Computed values

LDA gives SrLaAuGa (No. 216) a cell volume of 407.7 Å³ and a number of atoms in the cell of 16.
r2SCAN predicts that InGa2Sb3 (No. 12) has a cell volume (Z = 4) of 747.9 Å³ and a volume per atom of 31.16 Å³.
r²SCAN+D4 gives Zr2PSe2 (P63mc) a cell volume of 228.4 Å³ and a number of atoms in the cell of 10.
LAK predicts that pseudocubic Si3P4 (No. 215) has a cell volume of 135.0 Å³ and a number of atoms in the cell of 7.
MACE-MPA-0 (machine-learned potential) predicts that BaMn2Sn2 (No. 139) has a cell volume (10 atoms) of 263.4 Å³.
PET-OMat-S (machine-learned potential) gives dicalcium plumbide (No. 225) a cell volume of 445.8 Å³, a number of atoms in the cell of 12 and a volume per atom of 37.15 Å³.
r²SCAN+U+rVV10 gives Na3CuF6 (R-3) a cell volume (hexagonal axes, Z = 6) of 760.8 Å³ and a volume per atom of 12.68 Å³.
PBEsol gives AgZn3InS5 (No. 1) a cell volume of 418.7 Å³ and a number of atoms in the cell of 20.
r2SCAN gives CaRhAu (No. 74) a cell volume (12 atoms) of 230.3 Å³.
r²SCAN+rVV10 predicts that ScUTe3 (No. 63) has a cell volume (20 atoms) of 598.4 Å³.
PET-MAD-S 1.6 (machine-learned potential) gives ZrTa7C4 (No. 6) a cell volume of 168.6 Å³ and a number of formula units Z of 1.
PBE predicts that TlInS2-III (P63/mmc) has a cell volume (8 atoms) of 198.6 Å³.